First-principles data

formula & space group & system & theory & remark & energy relative to the FM-initialized state [meV per Cr atom] \\
\hline
cubic CrNbO$_6$Sr$_2$ & #225 & opposite spins on successive (111) layers & HSE06 & doubtful: it includes the strain energy of another functional's geometry & -14.93 \\